DFT results

AgZn5Al2 (Pbam)
functional: r2SCAN
energy above the ground-state hull: 62 meV/atom
cohesion energy: 2.14 eV atom⁻¹
D(E$_F$): 0.29 per eV per atom
γ$_{bare}$: 5.36 mJ/(mol K²)
density: 6.68 g/cm^3